Calculated properties

[r2SCAN meta-GGA] HfTaTc in Cmcm: volume = 17.6 Å³ per atom
[r²SCAN+rVV10] rhombohedral TlOBr in R-3m: volume = 20.4 Å³ per atom